According to r2SCAN, amorphous Ta0.83Al0.17O2.33 (remark: a learned potential made the glass) has a total dielectric constant (electronic + ionic) of 16.2. At the r2SCAN level, amorphous Sn78Zn22 oxide (remark: a learned potential made the glass) shows a total dielectric constant (electronic + ionic) of 14.074. According to r2SCAN, amorphous La54Zr46 oxide (remark: a learned potential made the glass) has a total dielectric constant (electronic + ionic) of 26.1. At the r2SCAN level, amorphous Ge9Se19Si12Te60 (remark: a learned potential made the glass) shows a total dielectric constant (electronic + ionic) of 19.641.